{"formula": "Sc4Mg5Ni2", "sg": "P2/m", "xc": "r²SCAN", "energy above hull [meV/atom]": 17, "cohesive energy [eV/atom]": 3.27, "states at Fermi level [per eV per atom]": 0.68, "unenhanced Sommerfeld coefficient [mJ/(mol K²)]": 17.7, "density [g/cm³]": 2.98}
{"formula": "La3AuO6", "sg": "P2/m", "xc": "r²SCAN", "isochoric heat capacity (50 K) [J/(mol K)]": 47, "isochoric heat capacity (100 K) [J/(mol K)]": 105, "isochoric heat capacity (200 K) [J/(mol K)]": 176, "isochoric heat capacity (298 K) [J/(mol K)]": 208, "isochoric heat capacity (600 K) [J/(mol K)]": 237, "isochoric heat capacity (1000 K) [J/(mol K)]": 245}
{"formula": "SnSe2", "sg": "I-42d", "xc": "r2SCAN+rVV10", "vibrational entropy (50 K) [J/(mol K)]": 25.8, "vibrational entropy (100 K) [J/(mol K)]": 56.1, "vibrational entropy (200 K) [J/(mol K)]": 98.7, "vibrational entropy (298 K) [J/(mol K)]": 126.6, "vibrational entropy (600 K) [J/(mol K)]": 177.6, "vibrational entropy (1000 K) [J/(mol K)]": 215.4, "observed": "SnSe2 (P-3m1): standard entropy 28.45 cal/(mol K) (298 K, derived from dissociation pressure at 360-600 C, dew-point vapour pressure)"}
{"formula": "CaMgZn2Al", "sg": "I-4m2", "xc": "r²SCAN", "energy above hull [meV/atom]": 23, "cohesive energy [eV/atom]": 2.31, "states at Fermi level [per eV per atom]": 0.46, "unenhanced Sommerfeld coefficient [mJ/(mol K²)]": 5.40, "density [g/cm³]": 3.59}
{"formula": "Ti3Al", "sg": "P63/mmc", "xc": "PBEsol+DMFT", "electronic heat capacity coefficient γ [mJ/(mol K²)]": 7.828}
{"formula": "La2MnCuAs2O2", "sg": "P-4m2", "xc": "r²SCAN", "isochoric heat capacity (50 K) [J/(mol K)]": 56.0, "isochoric heat capacity (100 K) [J/(mol K)]": 115.2, "isochoric heat capacity (200 K) [J/(mol K)]": 164.8, "isochoric heat capacity (298 K) [J/(mol K)]": 181.6, "isochoric heat capacity (600 K) [J/(mol K)]": 194.4, "isochoric heat capacity (1000 K) [J/(mol K)]": 197.6}
{"formula": "CaTiPt", "sg": "P4/nmm", "xc": "r²SCAN", "energy above hull [meV/atom]": 27, "cohesive energy [eV/atom]": 4.94, "states at Fermi level [per eV per atom]": 0.81, "unenhanced Sommerfeld coefficient [mJ/(mol K²)]": 5.73, "density [g/cm³]": 6.91, "formation energy with spin-orbit coupling [eV/atom]": -0.792}
{"formula": "Hf3MoC4", "sg": "Pm-3m", "xc": "r²SCAN", "lowest optical phonon at the zone centre (negative if imaginary) [cm⁻¹]": 142.3, "mean linear thermal expansion coefficient at 300 K [10⁻⁶/K]": 7.665, "mean Grüneisen parameter at 300 K": 2.345, "heat capacity at constant pressure at 300 K [J/(mol K)]": 155.60, "entropy at 298.15 K [J/(mol K)]": 166.48}
{"formula": "CrAs2 (chromium diarsenide)", "sg": "Cmc21", "case": "(010) surface, t_film = 11.3 Å", "xc": "PBEsol+DMFT", "electronic heat capacity coefficient γ [mJ/(mol K²)]": 7.530}
{"formula": "LiMnTeO6", "sg": "P312", "xc": "r²SCAN", "energy above hull [meV/atom]": 135, "cohesive energy [eV/atom]": 4.10, "states at Fermi level [per eV per atom]": 0.43, "unenhanced Sommerfeld coefficient [mJ/(mol K²)]": 9.00, "density [g/cm³]": 4.86, "formation energy with spin-orbit coupling [eV/atom]": -1.409}
{"formula": "YCuAl", "sg": "P-62m", "xc": "r²SCAN", "isochoric heat capacity (50 K) [J/(mol K)]": 19.5, "isochoric heat capacity (100 K) [J/(mol K)]": 46.5, "isochoric heat capacity (200 K) [J/(mol K)]": 65.4, "isochoric heat capacity (298 K) [J/(mol K)]": 70.2, "isochoric heat capacity (600 K) [J/(mol K)]": 73.8, "isochoric heat capacity (1000 K) [J/(mol K)]": 74.4}
{"formula": "Y6AlSi2", "sg": "Immm", "xc": "r²SCAN", "energy above hull [meV/atom]": 6, "cohesive energy [eV/atom]": 4.75, "states at Fermi level [per eV per atom]": 0.61, "unenhanced Sommerfeld coefficient [mJ/(mol K²)]": 13.05, "density [g/cm³]": 4.36}